{"compound": "BaSc2O4", "space_group": "C2/c, monoclinic", "method": "DFT (r2SCAN)", "unit-cell volume (84 atoms) [Å³]": 1174}
{"compound": "CaF2", "space_group": "P4_2/mnm, tetragonal", "method": "r2SCAN+U", "unit-cell volume (Z = 2) [Å³]": 95.04}
{"compound": "Ba3ZrHf2O9", "space_group": "P-3m1, trigonal", "method": "MACE-MPA-0 (machine-learned potential)", "unit-cell volume (15 atoms) [Å³]": 225.8, "volume per atom [Å³]": 15.05}
{"compound": "K2TaBiO6", "space_group": "Fm-3m, cubic", "method": "DFT (PBEsol)", "unit-cell volume (Z = 4) [Å³]": 540.3}
{"compound": "Ba3Al2O6", "space_group": "I4/mmm", "method": "DFT (r2SCAN)", "unit-cell volume (Z = 2) [Å³]": 324.9}
{"compound": "Ba3FeNb2O9", "space_group": "P-3m1, trigonal", "method": "r2SCAN+U", "unit-cell volume (Z = 1) [Å³]": 207.9, "volume per atom [Å³]": 13.86}
{"compound": "NbRu2Al", "space_group": "P4/mmm, tetragonal", "method": "DFT (r2SCAN)", "unit-cell volume (Z = 1) [Å³]": 58.36}
{"compound": "RhAgNiAl5", "space_group": "P3m1, trigonal", "method": "DFT (r2SCAN)", "unit-cell volume [Å³]": 120.6, "number of atoms in the cell": 8, "volume per atom [Å³]": 15.08}